Simulation summary

compound & symmetry & method & saturation photocurrent density [A/cm²] & photodiode quantum efficiency (QE) at 193 nm [%] \\
\hline
HfSnO4 & Cmmm & a photodiode's simulation (drift-diffusion, with HSE06's gap and AMSET on r²SCAN's bands) & 2673.9 & 100 \\